Calculated properties

monoclinic Ti3OCl7 in Cm, No. 8 | r2SCAN+U+rVV10 | V/N: 22 Å³ per atom
orthorhombic SrY2Se4 in Cmcm, No. 63, T/K = 300 | r2SCAN+rVV10 | phonon thermal conductivity: 2.0 W/(m K) | isotopically pure κph: 2.0 W/(m K) | lattice thermal conductivity at a grain size of 100 nm: 1.6 W/(m K) | phonon thermal diffusivity: 1.4 mm²/s | constant-volume heat capacity: 1.44 MJ/(m³ K) | specific-heat-weighted anharmonic phonon linewidth in percent of frequency: 2.2
orthorhombic Pb3Se2S in Immm, No. 71 | r2SCAN+rVV10 | E above hull: 6 meV/atom | cohesive energy: 3.63 eV/atom | crystal density: 8.01 g cm⁻³ | ΔEf with SOC: -0.555 eV/atom
tetragonal MnGa2 in P4/mmm, No. 123 | DFT-r2SCAN | V/N: 16 Å³ per atom
monoclinic Fe3Ir8 in C2/m, No. 12 | DFT-r2SCAN | N_3d(EF) of Fe in states/(eV·Fe atom): 0.57 | N_5d(EF) of Ir in states/(eV·Ir atom): 0.63
C11H23Cl2NSi2Ti in P-1 | r2SCAN+rVV10 shifted to the HSE06 gap | photon energy at which the direct absorption coefficient reaches 1 μm⁻¹: 3.42 eV | calculated absorption onset relative to the band gap: 0.02 eV | photon energy at which the direct absorption coefficient reaches 10 μm⁻¹: 3.43 eV | α at 589 nm (direct transitions only): 0.00 per μm | limiting efficiency of a 0.5-micrometre-thick solar cell based on the direct absorption spectrum: 0.9 %
monoclinic Ca2BiFeO6 in C2/m, No. 12 | r2SCAN+U (remark: has imaginary modes) | phonon ω_min (imaginary modes negative): -134 1/cm | maximum phonon frequency: 680 1/cm | highest zone-centre LO frequency: 649 1/cm
MoP in Pnma | DFT-r2SCAN | electric field gradient (EFG) Vzz at molybdenum nuclei: 5.50 ×10²¹ V/m² | EFG asymmetry parameter η at the Mo site: 0.57 | Mo quadrupolar coupling constant CQ (absolute value): 2.92 MHz | highest ν_NQR(Mo): 0.831 MHz | electric field gradient (EFG) Vzz at phosphorus nuclei: -3.39 ×10²¹ V/m² | EFG asymmetry parameter η at the P site: 0.48
rhombohedral YSc2Ir9 in R-3m, No. 166 | DFT-r2SCAN | CIELAB lightness L*: 84 | CIE a*: 0.00 | b* (CIELAB color): 1 | C* value in CIELAB color space: 1
rhombohedral ordered MgHf0.5Ti0.5 in R3m, No. 160 | DFT-r2SCAN | N(EF) with SOC: 0.50 per eV per atom | atomization energy per atom with SOC: 3.45 eV/atom
hexagonal Mg2Ni3Ir in P6_3/mmc, No. 194 | DFT-r2SCAN | N_3d(EF) of Ni in states/(eV·Ni atom): 0.58 | N_5d(EF) of Ir in states/(eV·Ir atom): 0.56
cubic perovskite potassium nickel trifluoride, neutral Ni vacancy, Ni-rich | r2SCAN+U | formation enthalpy: 6.9 eV